DFT results

## MgTa2N3 (space group #193)
r2SCAN, at 300 K with vibrations results
r2SCAN volume at 300 K including vibrational effects: 10.32 A^3/atom